DFT results

Formula & Symmetry & Functional & Local magnetic moment on Cr [μ_B] \\
\hline
Cs₂CrNp₂Se₆ & C2/m, No. 12 & r2SCAN+rVV10 & 3.06 \\